Simulation summary

CeMn3Cr4O12 (space group Im-3) by r2SCAN+U => C11 394 GPa, C12 132 GPa, C44 105 GPa
D019 Mg0.75Cd0.25 by r2SCAN+rVV10 => calculated VBM–CBM gap 0.00 eV